GGA-PBEsol predicts that hexagonal AgAuAl₂O₄ (silver gold aluminum oxide) in #187 (under 2.5 GPa) has a lowest optical phonon at the zone centre (negative if imaginary) of 59.07 cm⁻¹, a mean lattice thermal conductivity at 300 K of 40.99 W/(m K), a lattice thermal conductivity across the c axis at 300 K of 47.89 W/(m K), a lattice thermal conductivity along the c axis at 300 K of 27.19 W/(m K) and a mean lattice thermal conductivity at 300 K with a single isotope of each element of 41.27 W/(m K).